DFT results

formula & symmetry & system & functional & remark & mean electron mass [m_e] \\
\hline
Li6TaBiO8 & Fmm2, orthorhombic & -1% axial strain in the [010] direction & r2SCAN+SOC & - & 1.10 \\
CdTiTeO6 & P312, trigonal & - & mTASK & - & 0.64 \\
La4CuO7 & C2/m, monoclinic & - & DFT-r2SCAN & - & 1.40 \\
C2N2Te2Se & Pnma, orthorhombic & under 1 GPa & r2SCAN+D3(BJ) & - & 0.57 \\
MgMn2O8 & P-3m1 & sheet, 1 layer & LDA+U & doubtful & 4.73 \\
Ga4GeSe7 & Pc & - & r2SCAN+rVV10 & - & 0.30 \\
CsMnScCl6 & P312, trigonal & - & r2SCAN+U+rVV10 & - & 19.00 \\
Ga2SiO5 & Cmcm & - & DFT-r2SCAN & - & 0.35 \\
Rb2YNpS4 & P2/m, monoclinic & - & r2SCAN+rVV10 & - & 0.60 \\
Na2LiHoCl6 & R3 & - & r2SCAN+rVV10 & - & 4.60 \\
K4CaSnSe2Te2 & Pm, monoclinic & - & r2SCAN+rVV10+SOC & - & 0.52 \\
Lu(CH3ON)2(HCO2)3 & C2 & - & DFT-r2SCAN & - & 9.60 \\
Ca4Sn3O10 & I4/mmm, tetragonal & - & AM05 & - & 0.31 \\
C10H9NO3S & P-1 & - & r2SCAN+rVV10 & - & 14.00 \\
CaPdScO4 & C2/c, monoclinic & - & DFT-r2SCAN & - & 1.40 \\
InSbSSe2 & P3m1, trigonal & 2D slab, 2 layers thick & revTPSS & - & 0.19 \\